First-principles data

Al₃AsSb₂ [P3m1, No. 156] by DFT-LDA → volume of the unit cell (6 atoms) 158.0 Å³